DFT results

DFT-r2SCAN predicts that the tetragonal In$_3$Pd$_{12}$Ta (103) surface [I4/mmm] has an E$_{surf}$ of 1.5 J/m2.
DFT-r2SCAN gives triclinic EuKCs$_2$F$_6$ [P$\bar{1}$] an E above hull of 0.0 meV per atom, a cohesive energy of 4.35 eV per atom and a mass per unit volume of 4.40 g/cm^3.
HSE06 with spin–orbit coupling gives conduction-band electrons in chalcopyrite CaGeN$_2$ an absolute Seebeck coefficient S(T = 300 K) at doping level N = 1e+18 cm⁻³ of -342 uV/K, an absolute Seebeck coefficient S(T = 300 K) at doping level N = 1e+19 cm⁻³ of -158 uV/K and an absolute Seebeck coefficient S(T = 300 K) at doping level N = 1e+20 cm⁻³ of -44 uV/K.
DFT-r2SCAN gives cubic Ir$_2$PbS$_4$ [Fd$\bar{3}$m] a V/N of 21 Å3/atom.
DFT-r2SCAN predicts that monoclinic Y$_6$N$_5$ [C2/m] has a Fermi-level DOS projected onto Y 4d orbitals (per eV per Y atom) of 0.31 and a Fermi-level DOS projected onto N 2p orbitals (per eV per N atom) of 0.031.
r²SCAN with spin–orbit coupling gives p-type carriers in monoclinic boron carbide (B$_4$C) [Cm] an absolute Seebeck coefficient S(T = 600 K) at doping level N = 1e+18 cm⁻³ of 547 uV/K, an absolute Seebeck coefficient S(T = 600 K) at doping level N = 1e+19 cm⁻³ of 352 uV/K, an absolute Seebeck coefficient S(T = 600 K) at doping level N = 1e+20 cm⁻³ of 185 uV/K and an absolute Seebeck coefficient S(T = 600 K) at doping level N = 1e+21 cm⁻³ of 106 uV/K.
DFT-r2SCAN predicts that tetragonal Ga$_3$MgLa [I$\bar{4}$m2] has a 4p-projected electron count per Ga site in the occupied bands of 2.4 and an occupied Ga 4p band centre relative to E$_F$ of -3.10 eV.
DFT-r2SCAN predicts that tetragonal Ag$_4$NiY$_5$ [P4/mmm] has a real part of the dielectric constant at a wavelength of 633 nm of -3.4 and an absorptive part ε$_2$ of the complex permittivity for 633 nm light of 7.2.
r²SCAN, for the best-conducting or the mean polarisation gives trigonal AlLa$_2$I$_3$ [P$\bar{3}$m1] (wavelength: 555, thickness: 200) (remark: above a zero of ε1 at 0.99 eV that is too damped to count) a lowest plasmon energy (best-conducting or mean polarization) of 14.38 eV.
G0W0 from HSE06 (with r²SCAN's spin-orbit coupling added) gives monoclinic InAuMgSe$_3$ [Cm] (start: HSE06) a smallest direct quasiparticle gap from G0W0 on top of HSE06, including SOC of 1.01 eV and an excess of the smallest direct quasiparticle bandgap over the fundamental one in one-shot GW from HSE06, with spin–orbit interaction of 0.01 eV.
DFT-r2SCAN gives orthorhombic bismuth antimonate (BiSbO$_4$) [Cmcm] an E above hull of 82 meV per atom, a cohesive energy of 4.13 eV per atom, a mass per unit volume of 8.00 g/cm^3 and a formation energy with SOC of -1.344 eV per atom.
TM predicts that Ti2Ge [I4/mcm] has a formation energy from the elements of -0.7 eV per atom.
DFT-r2SCAN predicts that orthorhombic Ni$_3$Co$_7$ [Amm2] has a largest site-resolved magnetic moment of 2.02 μB, a saturation magnetisation μ_0M_s of 1.64 T, a modulus of the electron spin polarization P(E$_F$) of 65 % and a magnetic energy difference ΔE = E$_{other}$ − E$_{FM}$ (lowest-energy other order) of 60 meV per magnetic atom.
r²SCAN+U gives Cs2NiF5 [P4/mmm] a maximum integrated spin magnetization within an atomic sphere of 0.91 μB.
DFT-r2SCAN gives tetragonal ScNdGe [I4/mmm] a mass per unit volume of 5.84 g/cm^3, an energy above the convex hull of competing phases of -47 meV per atom and a D(E$_F$) of 0.49 per eV per atom.
DFT-r2SCAN gives monoclinic Nb$_2$Sc$_5$O$_{12}$ [C2/m] (remark: without LO-TO splitting) a highest phonon wavenumber at q = 0 (without LO–TO splitting) of 786 1/cm.
DFT-PBEsol predicts that triclinic Nb$_2$VCr$_2$N$_5$ [P1] (ordered P1 structure) (remark: doubtful: the cells may be in different spin or electronic states, so their differences needn't come from the stated change) has a DOS within ~0.4 eV of E$_F$ of 0.524 states/eV per atom, a spin polarisation near the Fermi level of 3.49 % and a total energy with respect to the C2/m-ordered phase of -6.497 meV per atom.
HSE06 with spin–orbit coupling gives Ge/Hg0.0625Mg0.9375S0.5625Se0.4375 on Ge(110) a hole barrier from the first layer into the second layer of 2.411 eV, a computed energy gap of the first layer of 0.716 eV and a computed energy gap of the second layer of 3.347 eV.
DFT-r2SCAN gives monoclinic ordered CdSiAs$_{0.5}$P$_{1.5}$ [C2] an elastic stiffness constant C$_{46}$ of 1.1 GPa.
r²SCAN+rVV10 gives monoclinic C$_4$H$_{14}$Br$_2$N$_2$ [P2$_1$/c] a mean Bader charge on carbon atoms of 0.14 e, a mean Bader charge on hydrogen atoms of 0.23 e, a mean Bader charge on nitrogen atoms of -1.13 e and a mean Bader charge on bromine atoms of -0.75 e.
DFT-r2SCAN predicts that tetragonal ZnAg$_2$Pd$_5$ [I4/mmm] has a real part of the dielectric constant at a wavelength of 633 nm of -9.5 and an absorptive part ε$_2$ of the complex permittivity for 633 nm light of 17.
DFT-r2SCAN gives orthorhombic Ga$_2$PtCa [Cmcm] an energy width ΔE of the hyperbolic window of 0.00 eV and a mean imaginary part of the interband dielectric function from 800 to 2500 nm of 27.
r²SCAN+rVV10 gives monoclinic SnAg$_2$LaSe$_4$ [P2/m] a spectral reflectance R(λ) at 450 nm of 36 %, a spectral reflectance R(λ) at 550 nm of 27 %, a spectral reflectance R(λ) at 633 nm of 30 % and a spectral reflectance R(λ) at 650 nm of 31 %.
DFT-r2SCAN gives TiTa2Pd [P4mm] a formation energy from the elements of -0.2 eV per atom.
DFT-r2SCAN predicts that orthorhombic AlCuSeS [I2$_1$2$_1$2$_1$] has a net spin moment of 0.0 μB per atom.
HSEsol gives the orthorhombic Co$_4$IrFe (110) surface [Pmmm] (film thickness 4.1 Å) (remark: not the ground state) a computed E$_{gap}$ of 0.0 eV.
HSE06+BSE predicts that monoclinic AlScCl$_6$ [C2] has a binding energy of the first direct exciton of 1.504 eV, an energy of the first bright exciton of 3.996 eV and an index of refraction at 589 nm (excitons included) of 1.964.
DFT-r2SCAN predicts that rhombohedral CsClF$_6$ [R$\bar{3}$m] has a minimum chlorine–fluorine bond distance d$_{min}$ of 1.80 angstrom and a minimum cesium–fluorine bond distance d$_{min}$ of 3.23 angstrom.
DFT-r2SCAN predicts that orthorhombic In$_2$Pt$_2$PdZr$_3$Mg [Amm2] has a 4d-projected electron count per Zr site in the occupied bands of 3.0, an occupied Zr 4d band centre relative to E$_F$ of -2.37 eV, a 4d-projected electron count per Pd site in the occupied bands of 9.3, an occupied Pd 4d band centre relative to E$_F$ of -3.64 eV, a 5d-projected electron count per Pt site in the occupied bands of 8.9 and an occupied Pt 5d band centre relative to E$_F$ of -3.94 eV.
r²SCAN with HSE06 band edges predicts that a N antisite on the F site in cubic calcium nitride fluoride (Ca$_2$NF) [Fd$\bar{3}$m] (remark: further charges may be stable) has a zero-phonon line energy E$_{ZPL}$ for capture of an electron by the defect with charge -1 of 1.65 eV, a Franck-Condon shift d$_{FC}$ for capture of an electron by a center of charge -1 of 0.59 eV, a mean phonon energy ħω for electron capture at q = -1 of 52 meV, a lower bound on the Huang–Rhys factor S for electron capture in charge state -1 of 11.3, a classical barrier for nonradiative electron capture in the -1 charge state of 0.48 eV and an emission maximum assuming radiative electron capture by a center of charge -1 of 1.06 eV.
DFT-r2SCAN gives TiTa6Nb [Amm2] a Fermi-level DOS including spin-orbit effects of 1.40 per eV per atom and an atomization energy per atom with SOC of 6.98 eV per atom.
r²SCAN with HSE06 band edges predicts that Li substituting for Zn in monoclinic ordered ZnGe$_{0.5}$Si$_{0.5}$N$_2$ [P2$_1$] (2a site (0.08, 0, 0.37), in equilibrium with the host's decomposition products) (remark: further charges may be stable) has an energy of defect formation with the Fermi level at the gap centre of 0.76 eV.